Simulation summary

| Crystal | Symmetry | Functional | Mass enhancement by DMFT | Electronic heat capacity coefficient γ by DMFT, per formula unit [mJ/(mol K²)] | Instantaneous local moment by DMFT [μB] | Lasting local moment by DMFT [μB] | Paramagnet's gap by DMFT [eV] |
|---|---|---|---|---|---|---|---|
| LiV2N3 | Cmcm | PBEsol+DMFT at 600 K, paramagnetic | 1.29 | 11.8 | 1.646 | 0.22 | 0.0 |